* Ba2Nb5O9(001) contact on Ba4Sb2O(001): r2SCAN+rVV10 with HSE06 band edges (remark: this method failed a lab check: a barrier's change between two metals on one substrate) φ_Bn 1.28 eV, φ_Bp -0.32 eV
* silicon(001) with a lutetium monosilicide overlayer, with segregated Ir: r2SCAN with HSE06 band edges (remark: this method failed its lab check) φ_Bn 0.37 eV, φ_Bp 0.75 eV
* diamond(001) with an Ir2Si overlayer: r2SCAN with HSE06 band edges (remark: this method failed its lab check) φ_Bn 4.44 eV, φ_Bp 0.86 eV
* scandium diboride (10-11) contact on rubidium tetrachlorozincate (010): r2SCAN+rVV10 with HSE06 band edges (remark: this method failed a lab check: a barrier's change between two metals on one substrate) φ_Bn 1.09 eV, φ_Bp 4.88 eV
* CdZnTe2(110) with an antimony overlayer: r2SCAN with HSE06 band edges (remark: this method failed a lab check: a barrier's change between two contacts on one III–V crystal; this method failed a lab check: a barrier's change between two nitrides or other such compounds on Si or Ge) φ_Bn 0.91 eV, φ_Bp 0.57 eV
* aluminum nitride (0001) with a ditantalum silicide overlayer: r2SCAN with HSE06 band edges (remark: this method failed its lab check) φ_Bn 2.06 eV, φ_Bp 3.54 eV
* aluminum nitride (10-10) with a ScPd overlayer: r2SCAN with HSE06 band edges (remark: this method failed its lab check) φ_Bn 2.75 eV, φ_Bp 2.85 eV
* Ir dopant on the interfacial Ni site of the NiSi2(001)/Si(001) contact, 1.69·10¹⁴ at./cm²: DFT-HSE06 (remark: an idealized interface; the same calculation in r2SCAN failed its lab check) n-type Schottky barrier Φ_Bn 0.35 eV, φ_B,p 0.80 eV
* VTc(100) contact on Sr4As2O(001): r2SCAN+rVV10 with HSE06 band edges (remark: this method failed a lab check: a barrier's change between two metals on one substrate) φ_Bn 0.20 eV, φ_Bp 1.54 eV
* P63/mmc Tc(10-11) on Pnma YF3(010): r2SCAN+rVV10 with HSE06 band edges (remark: this method failed a lab check: a barrier's change between two metals on one substrate) φ_Bn 3.43 eV, φ_Bp 6.88 eV
* titanium nitride (100) contact on boron subphosphide (10-11): r2SCAN+rVV10 with HSE06 band edges (remark: this method failed a lab check: a barrier's change between two metals on one substrate) φ_Bn 1.94 eV, φ_Bp 1.26 eV
* indium(001) contact on calcium scandate (001), lattice match 2: r2SCAN+rVV10 with HSE06 band edges (remark: this method failed a lab check: a barrier's change between two metals on one substrate) φ_Bn 1.66 eV, φ_Bp 3.54 eV
* gallium arsenide (110) with a Rh2Ge overlayer: r2SCAN with HSE06 band edges (remark: this method failed a lab check: a barrier's change between two contacts on one III–V crystal; this method failed a lab check: a barrier's change between two nitrides or other such compounds on Si or Ge) φ_Bn 0.57 eV, φ_Bp 0.66 eV
* platinum ditelluride (0001) contact on SrAs(10-10): r2SCAN+rVV10 with HSE06 band edges (remark: this method failed a lab check: a barrier's change between two metals on one substrate) φ_Bn 0.0723 eV, φ_Bp 0.499 eV
* CdZnTe2(001) with a rhenium overlayer: r2SCAN with HSE06 band edges (remark: this method failed a lab check: a barrier's change between two contacts on one III–V crystal; this method failed a lab check: a barrier's change between two nitrides or other such compounds on Si or Ge) φ_Bn 0.92 eV, φ_Bp 0.56 eV
* CaSi on AlAs(110): r2SCAN with HSE06 band edges (remark: this method failed a lab check: a barrier's change between two contacts on one III–V crystal; this method failed a lab check: a barrier's change between two nitrides or other such compounds on Si or Ge) φ_Bn 0.23 eV, φ_Bp 1.76 eV